Simulation summary

Q: What does r2SCAN meta-GGA give for Dion–Jacobson layered perovskite Nb$_3$Sr$_2$CsO$_{10}$?
A: The avg. Bader vol. (Cs) is 34.7 Å^3, the avg. Bader vol. (Sr) is 15.9 Å^3, the avg. Bader vol. (Nb) is 9.2 Å^3 and the avg. Bader vol. (O) is 14.6 Å^3.

Q: What does DFT (PBEsol) give for chalcopyrite SnCdAs$_2$ (under uniaxial strain of +3% in the [110] direction, other dimensions fixed)?
A: The lowest zone-center optical phonon frequency (negative if imaginary) is 43.12 cm⁻¹.

Task: estimate the r2SCAN meta-GGA result for Rh$_2$Ni$_{15}$La$_2$ (R$\bar{3}$m).
Answer: Fermi-level density of states 0.96 per eV per atom

Task: estimate the r²SCAN+rVV10 result for the α-Al(110)/cubic CoSi$_2$(110) interface, coincidence cell 4.
Answer: interface separation energy 2.34 J/m², shortest interatomic distance across the interface 2.30 Å and work function of Al minus that of CoSi$_2$ -0.918 eV